Simulation summary

NaLiBeGeSe4 (space group I-4) was studied in DFT (PBEsol), where its volume of the conventional unit cell equals 363.0 Å³ and its number of atoms in the cell equals 16.
Sc2AgIn (space group Fm-3m) was studied in r²SCAN+SOC, where its volume of the conventional unit cell equals 340.2 Å³ and its number of formula units Z equals 4.
Within DFT (PBEsol), Li3PS4 (space group P-43m) is found to have a volume of the conventional unit cell (Z = 1) of 153.8 Å³ and a volume per atom of 19.23 Å³.
Yb3IrC4 (space group C2/m) was studied in r²SCAN+rVV10, where its volume of the conventional unit cell equals 241.0 Å³ and its number of atoms in the cell equals 16.
ordered RbHg0.5Cd0.5Sb (space group P-6m2) was studied in r²SCAN+rVV10, where its volume of the conventional unit cell (6 atoms) equals 217.3 Å³ and its volume per atom equals 36.21 Å³.
Within PET-OMat-S (machine-learned potential), SrCaIrAuIn4 (space group P1) is found to have a volume of the conventional unit cell (16 atoms) of 393.8 Å³.
ScTi3Ir4 (space group P4/mmm) was studied in r2SCAN meta-GGA, where its volume of the conventional unit cell equals 122.6 Å³ and its number of formula units Z equals 1.
Mn2Cr3AlSe8 (space group R-3m) was studied in MACE-MPA-0 (machine-learned potential), where its volume of the conventional unit cell (hexagonal axes, Z = 3) equals 917.4 Å³.
Within MACE-MPA-0+D3(BJ) (machine-learned potential), ordered HfSi0.5Ge0.5O4 (space group Cm) is found to have a volume of the conventional unit cell (24 atoms) of 621.3 Å³.
Within DFT (PBEsol), IrRu4Ni3 (space group P2/m) is found to have a volume of the conventional unit cell (8 atoms) of 100.0 Å³ and a volume per atom of 12.50 Å³.
Within AM05, ScHf2Rh3 (space group P4/mmm) is found to have a volume of the conventional unit cell (Z = 1) of 99.57 Å³.
Within DFT (PBEsol), IrCu (space group P-6m2) is found to have a volume of the conventional unit cell of 26.00 Å³ and a number of formula units Z of 1.